DFT results

Cu5Mg6Rh [Cmmm, no. 65] by r2SCAN -> cell volume per atom 15 Å3/atom
ScIBr [P21/m] by HSE06 -> theoretical electronic band gap of a single layer 0.65 eV
Cl3FK2V [Immm, no. 71], FM state by PBEsol -> magnetization M 0.4 μB per atom
O2SrZn [P3_121, no. 152] by r2SCAN (remark: without LO-TO splitting) -> ω_max(Γ) 642 cm^-1
Li2YPO [P4/mmm] by r2SCAN -> formation energy relative to the convex hull 30 meV/atom, atomisation energy per atom 4.64 eV/atom, volumetric mass density 3.40 g/cm³
AuCu [Pm-3m, no. 221], cadmium-on-gold substitution (CdAu), 1 in every 16 substituted by BEEF-vdW -> electronic density of states near the Fermi level (within about 0.4 eV) 0.295 states/eV per atom
Cu2FePd2 [C2/m, no. 12] by r2SCAN with spin–orbit coupling -> orbital moment μL of Cu for b-axis magnetisation 0.003 Bohr magnetons
interface between Ir(111) and MgO(001) by r2SCAN+rVV10 with HSE06 band edges -> n-type Schottky barrier 4.20 eV
hexagonal TaB2(0001) on an orthorhombic LaGaO3(110) substrate by r2SCAN+rVV10 with HSE06 band edges (remark: this method failed a lab check: a barrier's change between two metals on one substrate) -> n-type Schottky barrier 1.93 eV, p-type Schottky barrier 3.58 eV
La2NaNpO6 [P2_1/c, no. 14] by r2SCAN+U -> theoretical Eg^dir 1.95 eV, theoretical SOC-corrected band gap 1.78 eV
AgCuF5 [Cmcm] by r2SCAN+rVV10 -> shortest Cu–F distance 1.88 Å, shortest Ag–F distance 2.03 Å
LaPS4 [P2_1/m, no. 11] by r2SCAN+rVV10 -> shortest P–S distance 2.00 Å, shortest La–S distance 2.85 Å